LAK gives ordered AlP₀.₇₅As₀.₂₅ [R3m] a volume of the conventional unit cell (hexagonal axes, 24 atoms) of 514.1 Å³.
r2SCAN gives YNb4N6 [Cmcm] a cell volume V of 499.4 Å³, a number of formula units Z of 4 and a volume per atom of 11.35 Å³.
r2SCAN gives ZnPd₂SiO₅ [P2/m] a unit cell volume of 443.9 Å³, a number of atoms in the cell of 36 and a volume per atom of 12.33 Å³.
LDA gives MgGa4 [I4/m] a conventional cell volume (Z = 2) of 177.3 Å³ and a volume per atom of 17.73 Å³.
LDA gives Ba2As [R-3m] a volume of the unit cell (hexagonal axes) of 432.3 Å³ and a number of formula units Z of 3.
PET-MAD-S 1.6 (machine-learned potential) predicts that LaYAg2 [Fm-3m] has a volume of the unit cell of 414.0 Å³ and a number of atoms in the cell of 16.
r2SCAN, at 300 K with vibrations gives YGG (yttrium gallium garnet) a cell volume V of 1872 Å³, a number of formula units Z of 8 and a volume per atom of 11.70 Å³.
PBEsol predicts that AlBPN [I2₁2₁2₁] has a unit-cell volume (Z = 4) of 178.6 Å³.
r2SCAN+D3(BJ) gives TiSi2 [Immm] a cell volume of 81.88 Å³ and a number of atoms in the cell of 6.
PBE predicts that intermetallic Mg₂Hf₇Os₃Rh₆ [P3̄m1] has a unit cell volume (18 atoms) of 304.9 Å³.
PET-OMat-S (machine-learned potential) predicts that rutile-type zirconia [P4₂/mnm] has a volume of the unit cell of 78.50 Å³ and a number of atoms in the cell of 6.
r2SCAN gives aluminum [P4₁32] a conventional cell volume (20 atoms) of 328.6 Å³.
HSE06 gives lithium strontium iridium oxide (LiSr₂IrO₆) [I4/m] a volume of the unit cell (Z = 2) of 243.6 Å³.
HSE06 predicts that Pb3SnO6 [R-3] has a cell volume V (hexagonal axes) of 428.5 Å³ and a number of atoms in the cell of 30.
TM gives strontium metasilicate [Pm3̄m] a cell volume of 49.36 Å³ and a number of atoms in the cell of 5.
r2SCAN predicts that lanthanum aluminum sulfide (La₃AlS) [Pm3̄m] has a unit cell volume of 165.2 Å³, a number of atoms in the cell of 5 and a volume per atom of 33.04 Å³.